First-principles data

formula & symmetry & case & functional & remark & result \\
\hline
orthorhombic Zn(NH$_3$)CO$_3$ & Pna2$_1$ & hole carriers & HSE06+SOC & The holes are so heavy that they may hop rather than move in bands, which the calculation assumes & max. power factor/τ (T = 300 K) 10 ×10¹⁰ W/(m K² s); max. power factor/τ (T = 600 K) 16 ×10¹⁰ W/(m K² s); max. power factor/τ (T = 900 K) 18 ×10¹⁰ W/(m K² s) \\
triclinic YBiHf$_2$O$_8$ & P1 & - & r²SCAN & - & shear modulus G 75 GPa; Young's modulus E 192 GPa \\
monoclinic ZnSnSbAs & Cc & - & r2SCAN+rVV10 & - & second-order elastic constant C$_{11}$ 104 GPa; second-order elastic constant C$_{12}$ 23.2 GPa; second-order elastic constant C$_{13}$ 43.0 GPa; second-order elastic constant C$_{22}$ 104 GPa; second-order elastic constant C$_{23}$ 43.0 GPa; second-order elastic constant C$_{33}$ 84.9 GPa \\
triclinic C$_{36}$H$_{30}$Cl$_4$O$_2$P$_2$Ti & P-1 & - & r2SCAN+rVV10 & - & average Bader charge of Ti 2.24 e; average Bader charge of H 0.07 e; average Bader charge of C -0.15 e; average Bader charge of P 3.21 e; average Bader charge of O -1.47 e; average Bader charge of Cl -0.64 e \\